Simulation summary

Task: estimate the r²SCAN+rVV10 result for a GaP(110)/HfO2(010) (Pbca) junction.
Answer: ideal work of separation (W_sep) 1.52 J m-2, shortest distance across the interface 1.92 Å and potential step due to the interface dipole 0.495 eV

Task: estimate the r²SCAN+rVV10 result for P3121 GeO2(10-10) on C2/c Ta2O5(100).
Answer: ideal work of separation (W_sep) 2.66 J m-2, shortest distance across the interface 1.76 Å and potential step due to the interface dipole -1.31 eV

Task: estimate the r²SCAN+rVV10 result for Pmmn Cu3Sn(100) on P-421c Pd4S(110).
Answer: ideal work of separation (W_sep) 3.12 J m-2, shortest distance across the interface 2.57 Å and Φ(film) − Φ(substrate) -0.06 eV

Q: What does r²SCAN+rVV10 give for a NbSe2(0001)/As2Te3(100) junction (remark: this method failed a lab check: work of separation)?
A: The ideal work of separation (W_sep) is 0.256 J m-2.